According to r2SCAN, Y₂ZrZn₃ (P3̄m1) has a main component V_zz of the EFG tensor at Y of 0.99 ×10²¹ V/m², a η of the EFG at Y of 0.14, a main component V_zz of the EFG tensor at Zr of -2.11 ×10²¹ V/m², a η of the EFG at Zr of 0.02, a Zr NQCC (absolute value) of 8.96 MHz and a highest Zr NQR frequency of 2.69 MHz.
At the r2SCAN level, Ba₂Lu₂O₅ (P4/mmm) shows a C11 of 155 GPa, a C12 of 145 GPa, a C13 of 61.3 GPa, a C33 of 135 GPa, a C44 of 41.9 GPa and a C66 of 82.2 GPa.
According to r2SCAN+rVV10, C₁₈H₄CuF₁₀N₂O₄ (P1̄) has a K_0 of 15 GPa.
At the PBEsol level, BeZn₃S₄ (P4̄3m) (+1.6% strain applied along the [001] axis) (remark: without LO-TO splitting) shows a highest optical phonon frequency at Γ of 504 cm^-1.
According to r2SCAN with HSE06 band edges, a Mg-on-Ga substitution in ordered Ga₀.₅Al₀.₅P (P4̄m2) (optimal growth conditions for forming the defect) has a formation energy with the Fermi level at midgap of 0.54 eV.
According to HSE06, a vacancy of O next to a vacancy of Zr in HfZrO4 (Pc) (an ordered alloy) (remark: the host may rearrange around v_O–v_Zr(0)) has a defect magnetic moment μ in the q = 0 state of 0 μB.
According to r2SCAN, Cd substituting for Al (site 1 of 3) in AgAl5 (P4/mmm) (1 in 20) (remark: doubtful) has a ΔE_sub of 0.80 eV.
At the r2SCAN level, Sr₃AuZn (Pmmn) shows a density of 4.81 g cm⁻³.
At the r2SCAN+rVV10 with dielectric-dependent hybrid r2SCAN band edges level, ZnSnSb₂(101) (I4̄2d) on top of CdSnAs₂(101) (I4̄2d), lattice match 2 (remark: not checked against measurements) shows a valence-band edge of the film above that of the substrate of 0.56 eV and a conduction-band edge of the film above that of the substrate of 0.69 eV.
According to r2SCAN+rVV10, the V₂O₅(001) (P2₁/m)/Al₂TiO₅(010) (Cmcm) interface has a work per unit area to separate the interface into two free surfaces of 0.247 J/m2, a d_min (film–substrate) of 2.05 Å and a potential step due to the interface dipole of -0.681 eV.
At the r2SCAN level, ThGeSe (I4/mmm) shows a C11 of 167 GPa, a C12 of 57.1 GPa, a C13 of 61.3 GPa, a C33 of 156 GPa, a C44 of 56.2 GPa and a C66 of 67.7 GPa.
According to r2SCAN, La₈Rh₅Ir (I4̄) has a cell volume per atom of 26.0 Å3/atom.